With r²SCAN, we obtain for antimony-121 Mössbauer spectra of tetragonal LaCeMn₂Sb₂O₂ (space group P4mm, #99) an average Mössbauer isomer shift (IS) referenced to InSb of 1.31 mm/s.
Calculations on the 121Sb Mössbauer spectrum of Sr2Ca4Sb3F2 (space group I4/mmm) with r2SCAN+rVV10 yield an average Mössbauer isomer shift (IS) referenced to InSb of 1.79 mm/s.